crystal  space group  functional  volume of the unit cell [Å³]  number of atoms in the cell  volume per atom [Å³]
PtAl5  P-3m1  HSE06  95.68  6  15.95